DFT results

| crystal | symmetry | case | functional | remark | energy of cleavage [J m⁻²] |
|---|---|---|---|---|---|
| r-BN | R3m, rhombohedral | nanosheet, 4 layers | vdW-DF-cx | - | 0.6 |
| ordered Zr₀.₇₅Hf₀.₂₅Se₂ | Pmm2, orthorhombic | nanosheet, 1 layer | PET-OMat-S+D3(BJ) (machine-learned potential) | - | 0.4 |
| 3R-MoSe₂ | - | nanosheet, 4 layers | PET-MAD-S 1.6+D3(BJ) (machine-learned potential) | - | 0.5 |
| CdCl₂ | R3̄m, rhombohedral | nanosheet, 2 layers | MACE-MPA-0+D3(BJ) (machine-learned potential) | - | 0.2 |
| HfSnS₂Se₂ | Pm, monoclinic | nanosheet, 1 layer | PBE+D3(BJ) | - | 0.3 |
| ordered FeS₀.₅Se₀.₅ | P4mm, tetragonal | nanosheet, 2 layers | rev-vdW-DF2 | doubtful | 0.4 |
| ordered SnS₁.₅Se₀.₅ | Pm, monoclinic | nanosheet, 3 layers | DFT-LDA | doubtful: it includes the strain energy of another functional's geometry | 0.2 |
| MnBiInTe₄ | R3m, rhombohedral | nanosheet, 2 layers | PBE+D3(BJ) | - | 0.5 |
| ordered W₀.₅Mo₀.₅O₃ | Pmn2₁, orthorhombic | nanosheet, 1 layer | r2SCAN+rVV10 | doubtful: it includes the strain energy of another functional's geometry | 0.4 |
| WMoS₂Te₂ | Cm, monoclinic | nanosheet, 1 layer | PET-OMAD-S+D3(BJ) (machine-learned potential) | - | 1.1 |
| Bi₃SbS₃Te₃ | Pm, monoclinic | nanosheet, 2 layers | PBE+D3(BJ) | - | 0.4 |
| WSSe | P3m1, trigonal | nanosheet, 4 layers | r2SCAN+D3(BJ) | - | 0.5 |
| Sb₂Se₂Te | R3m, rhombohedral | nanosheet, 2 layers | optB88-vdW | doubtful: it includes the strain energy of another functional's geometry | 0.4 |
| BiSbBr₆ | R3, rhombohedral | nanosheet, 2 layers | optB88-vdW | - | 0.3 |
| CoNiO₄ | P2/m, monoclinic | nanosheet, 3 layers | PBE+D3(BJ) | - | 0.4 |
| MoTe₂ | P2₁/m, monoclinic | nanosheet, 2 layers | r2SCAN+D3(BJ) | - | 0.4 |
| 1T-NbSe₂ | P3̄m1, trigonal | nanosheet, 3 layers | PBE+D3(BJ) | - | 0.6 |
| SbBr₃ | C2/m, monoclinic | nanosheet, 4 layers | PET-MAD-S 1.6+D3(BJ) (machine-learned potential) | - | 0.2 |
| Hf2ZrS3Se3 | Cm | sheet, 1 layer | PBE+D3(BJ) | - | 0.4 |
| SnSO₄ | Pnma, orthorhombic | nanosheet, 1 layer | rev-vdW-DF2 | - | 0.6 |
| HfTe2 | P-3m1 | sheet, 1 layer | rev-vdW-DF2 | - | 0.4 |
| beta-PbO | - | nanosheet, 2 layers | revPBE+D3(BJ) | - | 0.6 |
| MoSSe | Cm, monoclinic | nanosheet, 4 layers | r2SCAN+D3(BJ) | - | 0.5 |
| AlGa₂N₃ | Fmm2, orthorhombic | nanosheet, 1 layer | r2SCAN+rVV10 | - | 0.5 |